Computed values

Task: estimate the r²SCAN result for ThNF [R-3m].
Answer: total (electronic + ionic) dielectric constant 19

Q: What does PBEsol give for Li4NI [R-3m]?
A: The total (electronic + ionic) dielectric constant is 12.

Q: What does r2SCAN and r2SCAN+rVV10 give for HfS2 [R-3m]?
A: The total (electronic + ionic) dielectric constant is 26.
When HfS2 (CdI2 type, P-3m1) is measured, the static permittivity is 20.5 (in the basal plane, 298 K, infrared reflectance).

Q: What does r²SCAN give for ScO2 [C2/m]?
A: The total (electronic + ionic) dielectric constant is 13.